Formula, Symmetry, Theory, Result
Ca8N4Se, "F-43m, No. 216", r2SCAN meta-GGA, largest longitudinal e 0.67 C/m²; largest longitudinal d 14.3 pC/N; largest shear d 24.8 pC/N; size of hydrostatic d 0.0 pC/N; largest longitudinal g 94.6 mV m/N; largest thickness coupling k2 3.7 %
Zn2Al2S5, P21, r2SCAN meta-GGA, largest longitudinal e 0.25 C/m²; largest longitudinal d 2.8 pC/N; largest shear d 5.3 pC/N; size of hydrostatic d 0.1 pC/N; largest longitudinal g 40.3 mV m/N; largest thickness coupling k2 0.9 %
Ag3NbS4, "P-43m, No. 215", r2SCAN+rVV10 and r2SCAN, largest longitudinal e 0.04 C/m²; largest longitudinal d 2.9 pC/N; largest shear d 5.0 pC/N; size of hydrostatic d 0.0 pC/N; largest longitudinal g 62.9 mV m/N; largest thickness coupling k2 0.1 %
Mg2SiO4, "Cmc21, No. 36", r2SCAN meta-GGA, largest longitudinal e 1.06 C/m²; largest longitudinal d 3.3 pC/N; largest shear d 8.2 pC/N; size of hydrostatic d 4.5 pC/N; largest longitudinal g 27.8 mV m/N; largest thickness coupling k2 2.4 %
MgGaAlTe2Se2, "C2, No. 5", r2SCAN+rVV10 and r2SCAN, largest longitudinal e 0.16 C/m²; largest longitudinal d 2.8 pC/N; largest shear d 6.5 pC/N; size of hydrostatic d 0.2 pC/N; largest longitudinal g 36.3 mV m/N; largest thickness coupling k2 0.4 %
ABW-type RbAlSiO4, -, r2SCAN meta-GGA, largest longitudinal e 0.35 C/m²; largest longitudinal d 4.7 pC/N; largest shear d 11.0 pC/N; size of hydrostatic d 1.0 pC/N; largest longitudinal g 75.5 mV m/N; largest thickness coupling k2 1.6 %
HgZn3Te4, "Pmn21, No. 31", r2SCAN+rVV10 and r2SCAN, largest longitudinal e 0.06 C/m²; largest longitudinal d 1.1 pC/N; largest shear d 2.3 pC/N; size of hydrostatic d 1.0 pC/N; largest longitudinal g 10.2 mV m/N; largest thickness coupling k2 0.0 %
Mg7Al22O40, "Cm, No. 8", r2SCAN meta-GGA, largest longitudinal e 0.10 C/m²; largest longitudinal d 0.4 pC/N; largest shear d 0.7 pC/N; size of hydrostatic d 0.2 pC/N; largest longitudinal g 4.7 mV m/N; largest thickness coupling k2 0.0 %
Rb2Bi2(SeO3)3F2, "Cm, No. 8", r2SCAN meta-GGA, largest longitudinal e 2.14 C/m²; size of hydrostatic d 16.7 pC/N; largest longitudinal g 212 mV m/N; largest thickness coupling k2 26.6 %; largest shear thickness coupling k2 62.0 %
CaZrV2O8, "I-4m2, No. 119", r2SCAN meta-GGA, largest longitudinal e 0.01 C/m²; largest longitudinal d 0.2 pC/N; largest shear d 1.2 pC/N; size of hydrostatic d 0.0 pC/N; largest longitudinal g 1.5 mV m/N; largest thickness coupling k2 0.0 %
BaAg2SnSe2S2, C2, r2SCAN+rVV10 and r2SCAN, largest longitudinal e 0.28 C/m²; largest longitudinal d 8.2 pC/N; largest shear d 15.3 pC/N; size of hydrostatic d 4.3 pC/N; largest longitudinal g 72.8 mV m/N; largest thickness coupling k2 1.4 %
Zn2(SeO4)(TeO3), "P21, No. 4", r2SCAN meta-GGA, largest longitudinal e 0.80 C/m²; largest longitudinal d 15.0 pC/N; largest shear d 18.6 pC/N; size of hydrostatic d 5.9 pC/N; largest longitudinal g 134 mV m/N; largest thickness coupling k2 8.7 %
CrSnRuO6, "P42nm, No. 102", PBEsol+U, largest longitudinal e 0.31 C/m²; largest longitudinal d 1.1 pC/N; largest shear d 2.2 pC/N; size of hydrostatic d 1.3 pC/N; largest longitudinal g 5.9 mV m/N; largest thickness coupling k2 0.2 %
SnGeTe2, R3m, r2SCAN+rVV10 and r2SCAN, largest longitudinal e 1.46 C/m²; largest longitudinal d 63.9 pC/N; largest shear d 70.5 pC/N; size of hydrostatic d 39.1 pC/N; largest longitudinal g 213 mV m/N; largest thickness coupling k2 26.7 %
AgAlGeSe4, "I-4, No. 82", r2SCAN+rVV10 and r2SCAN, largest longitudinal e 0.16 C/m²; largest longitudinal d 2.9 pC/N; largest shear d 5.5 pC/N; size of hydrostatic d 0.0 pC/N; largest longitudinal g 34.5 mV m/N; largest thickness coupling k2 0.4 %
Y4MnOSe6, "P63mc, No. 186", r2SCAN and PBEsol+U, largest longitudinal e 0.46 C/m²; largest longitudinal d 6.5 pC/N; largest shear d 16.3 pC/N; size of hydrostatic d 1.3 pC/N; largest longitudinal g 30.1 mV m/N; largest thickness coupling k2 0.9 %
BaAg2SnSeS3, "P1, No. 1", r2SCAN+rVV10 and r2SCAN, largest longitudinal e 0.23 C/m²; largest longitudinal d 5.8 pC/N; largest shear d 11.2 pC/N; size of hydrostatic d 2.1 pC/N; largest longitudinal g 55.5 mV m/N; largest thickness coupling k2 0.9 %
TiV2MoO6, "R3, No. 146", r2SCAN+U and HSE06, largest longitudinal e 1.62 C/m²; largest longitudinal d 30.6 pC/N; largest shear d 62.8 pC/N; size of hydrostatic d 0.3 pC/N; largest longitudinal g 106 mV m/N; largest thickness coupling k2 4.7 %
BiVO4, C2, r2SCAN meta-GGA, largest longitudinal e 1.41 C/m²; largest longitudinal d 38.2 pC/N; largest shear d 63.4 pC/N; size of hydrostatic d 48.3 pC/N; largest longitudinal g 254 mV m/N; largest thickness coupling k2 32.8 %
ZnAlON, "Pca21, No. 29", r2SCAN meta-GGA, largest longitudinal e 0.81 C/m²; largest longitudinal d 5.0 pC/N; largest shear d 10.8 pC/N; size of hydrostatic d 1.7 pC/N; largest longitudinal g 55.5 mV m/N; largest thickness coupling k2 3.4 %
SrGaAsO, P63mc, r2SCAN meta-GGA, largest longitudinal e 0.48 C/m²; largest longitudinal d 5.5 pC/N; largest shear d 12.7 pC/N; size of hydrostatic d 3.1 pC/N; largest longitudinal g 48.6 mV m/N; largest thickness coupling k2 1.8 %
Ca3Fe2N4, "Imm2, No. 44", r2SCAN and HSE06, largest longitudinal e 0.57 C/m²; largest longitudinal d 11.1 pC/N; largest shear d 21.8 pC/N; size of hydrostatic d 5.7 pC/N; largest longitudinal g 91.0 mV m/N; largest thickness coupling k2 2.4 %
BaCrSeO6, "C2, No. 5", r2SCAN and HSE06, largest longitudinal e 0.55 C/m²; largest longitudinal d 11.2 pC/N; largest shear d 28.8 pC/N; size of hydrostatic d 1.9 pC/N; largest longitudinal g 82.8 mV m/N; largest thickness coupling k2 1.1 %
TlBiP2S6, "P21, No. 4", r2SCAN meta-GGA, largest longitudinal e 1.13 C/m²; largest longitudinal d 74.7 pC/N; largest shear d 85.1 pC/N; size of hydrostatic d 49.8 pC/N; largest longitudinal g 289 mV m/N; largest thickness coupling k2 26.1 %